DFT results

Compound & Space group & Method & Result \\
\hline
Al6Te2Se3S & P3m1 & r2SCAN+D3(BJ) & conventional cell volume 315.6 Å³; number of formula units Z 1; volume per atom 26.30 Å³ \\
LiAuS2 & C2/m & r²SCAN & conventional cell volume (Z = 2) 155.1 Å³ \\
NbZn2Ga & P4/mmm & SevenNet-l3i5 (machine-learned potential) & conventional cell volume (Z = 1) 61.95 Å³; volume per atom 15.49 Å³ \\
YCoIn5 & P4/mmm & r²SCAN & conventional cell volume 154.3 Å³; number of formula units Z 1 \\
MnAl4 & Im-3m & GGA-PBE & conventional cell volume (Z = 2) 177.7 Å³ \\
CuTi6Nb3O20 & C2 & HSE & conventional cell volume (60 atoms) 713.4 Å³; volume per atom 11.89 Å³ \\
LiBrF6 & R-3m & PET-MAD-S 1.6 (machine-learned potential) & conventional cell volume (hexagonal axes, Z = 3) 389.2 Å³ \\
Ba2IrPtSe6 & Fm-3m & MACE-MPA-0 (machine-learned potential) & conventional cell volume 1040 Å³; number of atoms in the cell 40; volume per atom 25.99 Å³ \\